First-principles data

When Cd2 Ge3 O8 (C2/m, no. 12) (uniaxial strain ∥ [100]: +2.4%, transverse dimensions constant) is calculated with HSE06, the computed band gap is 3.34 eV. We ran r2SCAN on Br2 C4 K2 N4 Pt1 (P2_1/c, no. 14) and found that its VB1–VB2 splitting is 0.08 eV. We ran r²SCAN+U on F6 Sn1 Tl2 V1 (Pmmn, no. 59) and found that its mean atomic spin moment of vanadium including its induced spin density is 3 μ_B. When Ni8ZnSi2 (C2/m) is calculated with r2SCAN, the nearest-neighbour bond length d(Ni–Si) is 2.26 Å and the nearest-neighbour bond length d(Ni–Zn) is 2.38 Å. When Cd2 Mg1 Te4 Zn1 (I-4, no. 82) is calculated with the study of doping limits (r²SCAN+rVV10, against HSE06's band edges), the depth of the n-type pinning level below the bottom of the conduction band is 0.10 eV and the EF − EV at the p-type doping limit is -0.04 eV. When Cl on O's site in SrTe3O8 (P42/m) (site 8k at 0.19 0.59 0.19) is calculated with r²SCAN with HSE06 band edges, the emission bandwidth at 300 K for hole capture by a center of charge -1 is 0.64 eV. When Na1 O6 Pb1 Sc1 Ti1 (R3, no. 146) is calculated with MACE-MPA-0 (machine-learned potential), the compression modulus is 127 GPa. We ran r2SCAN on Ir1 Rh1 Y2 (P4/mmm, no. 123) and found that its nearest-neighbour bond length d(Y–Ir) is 2.95 Å and its nearest-neighbour bond length d(Y–Rh) is 2.96 Å.